Computed values

[DFT-r2SCAN] ScMgPd [I4mm]: formation energy relative to the convex hull = 49 meV/atom, cohesive energy of the solid = 3.85 eV/atom, DOS at E_F = 0.35 per eV per atom, band value of the electronic specific heat coefficient = 2.43 mJ/(mol K²), theoretical density = 5.12 g/cc
[r²SCAN+rVV10] Ba₂YMnTe₅ [Cmc2₁]: formation energy relative to the convex hull = 41 meV/atom, cohesive energy of the solid = 4.28 eV/atom, DOS at E_F = 0.33 per eV per atom, band value of the electronic specific heat coefficient = 6.93 mJ/(mol K²), theoretical density = 5.57 g/cc, DFT+SOC formation energy = -1.521 eV/atom
[DFT-r2SCAN] ScCo₂Al [P4/mmm]: formation energy relative to the convex hull = 56 meV/atom, cohesive energy of the solid = 4.63 eV/atom, DOS at E_F = 0.43 per eV per atom, band value of the electronic specific heat coefficient = 4.04 mJ/(mol K²), theoretical density = 5.93 g/cc
[DFT-r2SCAN] Sr₂NiCuAl₄ [Amm2]: formation energy relative to the convex hull = 10 meV/atom, cohesive energy of the solid = 3.70 eV/atom, DOS at E_F = 0.46 per eV per atom, band value of the electronic specific heat coefficient = 8.64 mJ/(mol K²), theoretical density = 3.96 g/cc